Computed values

| crystal | space group | theory | result |
|---|---|---|---|
| cubic CsRbSnI6 | F-43m | revTPSS | unit cell volume (36 atoms) 1645 Å³ |
| tetragonal MgWNi6 | P4/mmm | r²SCAN | unit cell volume (8 atoms) 92.96 Å³ |
| tetragonal EuCu9Si4 | I4/mcm | PBE+U | unit cell volume 775.6 Å³; number of formula units Z 4 |
| monoclinic TaW | P2/m | EAM (force field) | unit cell volume 100.9 Å³; number of formula units Z 3 |
| hexagonal Nb3Hf3GeSi2 | P-62m | r²SCAN | unit cell volume (Z = 1) 160.5 Å³ |
| rhombohedral HfTi3N4 | R-3m | r²SCAN | unit cell volume (hexagonal axes) 241.0 Å³; number of formula units Z 3; volume per atom 10.04 Å³ |
| Sr3PbBr8 | C222 | r2SCAN+rVV10 | unit cell volume (24 atoms) 948.0 Å³ |
| tetragonal Li3SbS4 | I-42m | r2SCANh | unit cell volume (16 atoms) 347.4 Å³ |
| tetragonal NaGaS2 | I4/mcm | PET-OMat-S (machine-learned potential) | unit cell volume (16 atoms) 332.8 Å³ |
| rhombohedral TlCeIn2Cl6 | R3 | r2SCAN+U | unit cell volume (hexagonal axes) 1023 Å³; number of atoms in the cell 30; volume per atom 34.09 Å³ |
| rhombohedral Tl3PbSBr3 | R3m | optB88-vdW | unit cell volume (hexagonal axes, Z = 3) 774.7 Å³ |
| monoclinic Cs2AgCuO2 | C2/m | r²SCAN | unit cell volume 335.8 Å³; number of formula units Z 2 |